With HSE06 hybrid DFT, we obtain for BaPo(BO₃)₂ (R3̄) a theoretical band-gap energy of 4.72 eV.
Calculations on RuAgPt₂ intermetallic (P3m1) with vdW-DF2 yield an average volume per atom of 17.4 Å³ per atom.
Calculations on the sodium manganese aluminum oxide NaMn₂AlO₆ (Cmcm) with HSE06 hybrid DFT yield a theoretical smallest direct band-gap energy Eg,dir of 4.32 eV.
Calculations on the lithium vanadium oxide Li₄V₃O₇ (P1) with r²SCAN+U yield a theoretical band-gap energy of 0.76 eV.
With DFT (PBEsol), we obtain for PtZnGe (F-43m) an ω_log of 5.5 meV, a London penetration depth λL in the clean limit of 38 nm, an intrinsic coherence length ξ0 of 108 nm, a relative spread of the superconducting gap Δk across the Fermi surface of 28 % and a λ⟨ω²⟩ of 110 meV².
Calculations on BaMnCuP2 (P4/nmm) with r2SCAN meta-GGA yield a maximum local magnetic moment of 3.65 μB, a magnetic polarization J of 0.00 T, an absolute spin polarisation at the Fermi level of 0.0 % and an energy gain of the FM state over the most stable alternative spin configuration of -426 meV per magnetic atom.
Calculations on the lanthanum zirconium silicide La₂Zr₃Si₄ (P2₁/c) with r2SCAN meta-GGA yield a D_calc of 5.63 g cm⁻³, an energy above the lowest-energy combination of other phases of 21 meV per atom, an energy of cohesion of 5.70 eV atom⁻¹ and an electronic density of states at the Fermi level N(EF) of 0.67 per eV per atom.
With rev-vdW-DF2, we obtain for the rubidium iodide Rb₇I₅ (R3m) a formation energy per atom of -1.16 eV atom⁻¹.
With DFT-LDA, we obtain for zinc-blende GaAs (F4̄3m) (+2.4% uniaxial strain along [110]) a theoretical Eg (direct) of 0.256 eV. In the lab, unstrained GaAs (cubic, F-43m) shows a band gap of 1.35 eV.
Calculations on Ac5Ge3 (P63/mcm) with r2SCAN meta-GGA (remark: the magnetic order is undecided) yield a maximum local magnetic moment of 0.07 μB, a magnetic polarization J of 0.03 T, an absolute spin polarisation at the Fermi level of 38 % and an energy gain of the FM state over the most stable alternative spin configuration of 2 meV per magnetic atom.
With DFT (PBE), we obtain for YSF (R3̄m) a D_calc of 3.92 g cm⁻³, an energy above the lowest-energy combination of other phases of 16 meV per atom and an energy of cohesion of 5.79 eV atom⁻¹. When YSF (hexagonal β, P63/mmc) is measured, the density is 3.97 g/cm³ (X-ray density).
Calculations on zinc-blende AlAs (F-43m) (+3% uniaxial strain along [001]) with GFN1-xTB (tight binding) yield a strain energy of 3.046 meV per atom and a uniaxial tensile stress (negative in compression) of 1.583 GPa.
With PBEsol+DMFT at 600 K with a fixed double counting, we obtain for Fe2Co6H (I4/mmm) (double counting: fixed, kelvin: 600) a relative DMFT spectral weight of the magnetic ions at the poorer gap edge (taken as 0 for no gap or a gap set by a wide band) of 0.0 %.
With BLYP+D3, we obtain for wurtzite GaP (-2.4% uniaxial strain along [0001]) a strain energy of 7.026 meV per atom and a uniaxial tensile stress (negative in compression) of -4.344 GPa.
Calculations on the rubidium potassium cobalt fluoride RbK₂CoF₆ (R3̄m) with r²SCAN+U yield a formation energy per atom of -2.71 eV atom⁻¹.
With PBE+U, we obtain for the manganese oxide MnO (I4̄m2) (+1.5% biaxial strain in the (001) plane, other dimensions held) a magnetization M of 0.00 μB per atom.